We ran GAM on cubic PRhSe (space group P2₁3, no. 198) and found that its volume of the conventional unit cell is 204.1 Å³, its number of formula units Z is 4 and its volume per atom is 17.00 Å³.
We ran DFT-LDA on cubic Pd₃Zr (space group Pm-3m, no. 221) and found that its cell volume (4 atoms) is 60.87 Å³.
We ran PET-OMat-S (machine-learned potential) on trigonal Al₂BaO₉Sr₂Zr (space group P-3m1, no. 164) and found that its unit cell volume is 189.9 Å³ and its number of formula units Z is 1.
We ran DFT (PBE) on monoclinic Cu₇InO₄ (space group P2/m, no. 10) and found that its volume of the unit cell (Z = 1) is 177.4 Å³.
We ran PET-MAD-S 1.6 (machine-learned potential) on HfZr3Si4 (space group Pm) and found that its unit-cell volume (8 atoms) is 140.0 Å³ and its volume per atom is 17.50 Å³.
When La2MgAl2 (space group Cmmm) is calculated with r2SCAN meta-GGA, the unit-cell volume (10 atoms) is 278.2 Å³.
When rhombohedral O₄SiZn₂ (space group R-3, no. 148) is calculated with rVV10, the conventional cell volume (hexagonal axes, Z = 18) is 1628 Å³.
When trigonal ordered Ti₀.₅Zr₀.₅S₂ (space group P-3m1, no. 164) is calculated with PBE+D3(BJ), the cell volume (12 atoms) is 239.3 Å³.
We ran r²SCAN+rVV10 on monoclinic Ag₃Cl₇Y (space group Cm, no. 8) and found that its cell volume (Z = 2) is 554.0 Å³ and its volume per atom is 25.18 Å³.
When monoclinic Nb₂Se₄V (space group C2/m, no. 12) is calculated with r2SCAN meta-GGA, the unit cell volume (Z = 2) is 278.5 Å³ and the volume per atom is 19.89 Å³.
We ran DFT (PBEsol) on triclinic GaS₂Se₄Y₃ (space group P1, no. 1) and found that its cell volume is 482.3 Å³, its number of formula units Z is 2 and its volume per atom is 24.12 Å³.
We ran r²SCAN+rVV10 on hexagonal MoTe₄W (space group P-6m2, no. 187) and found that its unit cell volume is 154.1 Å³ and its number of formula units Z is 1.
We ran rSCAN on tetragonal Ba₂O₆RuTa (space group P4/mmm, no. 123) and found that its unit-cell volume is 134.2 Å³, its number of atoms in the cell is 10 and its volume per atom is 13.43 Å³.
When tetragonal GeMg₂O₄ (space group I-42m, no. 121) is calculated with B1WC, the unit cell volume is 184.7 Å³ and the number of atoms in the cell is 14.
We ran HSE06 hybrid DFT on hexagonal AgCdF₆La (space group P-6, no. 174) and found that its unit-cell volume (Z = 1) is 125.0 Å³.
We ran vdW-DF-cx on LaHO (space group Pnma) and found that its volume of the conventional unit cell is 172.7 Å³ and its number of formula units Z is 4.